When LaCr4C4 in I4/m is calculated with r²SCAN, the band centre from the Fermi level (filled shells, C 2p) is -3.99 eV.
When RbAu2PSe4 in I222 is calculated with GGA-PBEsol (remark: doubtful), the mean electronic relative permittivity is 7.302 and the long-wavelength refractive index (mean over directions) is 2.702.
When CaRhZn in #74 is calculated with r²SCAN, the bulk modulus is 93 GPa.
We ran SevenNet-0 (machine-learned potential) on SrCO3 in Imm2 and found that its energy of formation is -2.29 eV per atom. In the lab, SrCO3 (strontianite, Pnma) shows a formation enthalpy of -1218.7 kJ/mol (298.15 K).
When HgMoN2 in P63mc is calculated with GGA-PBEsol, the lowest optical phonon at the zone centre (negative if imaginary) is -41.95 cm⁻¹.
We ran r²SCAN on MgPtAu2 in #119 and found that its shear modulus is 51.0 GPa, its Young's modulus is 138 GPa, its Poisson ratio is 0.35, its density is 15.4 g/cm³, its hydrostatic bulk modulus is 152 GPa and its universal anisotropy index is 0.47.
We ran GGA-PBEsol on tetragonal tungstia in #130 (uniaxial [110] strain of -1.5%) and found that its energy relative to the unstrained cell is 2.145 meV/atom and its uniaxial stress, positive in tension is -3.516 GPa.
We ran r²SCAN on Hf2Zr6Co3Au in #21 and found that its mean Bader basin volume (Hf) is 18.4 Å³, its mean Bader basin volume (Zr) is 18.1 Å³, its mean Bader basin volume (Co) is 19.2 Å³ and its mean Bader basin volume (Au) is 25.6 Å³.